First-principles data

compound  space group  method  result
PtSn₄  Ccce, #68  DFT (r2SCAN)  product of resistivity and electron mean free path along the least favourable axis 27.0 ×10⁻¹⁶ Ω m²
Zr4AuInC2  P-6m2  DFT (r2SCAN)  product of resistivity and electron mean free path along the least favourable axis 64.2 ×10⁻¹⁶ Ω m²; spin polarization of the current 5 %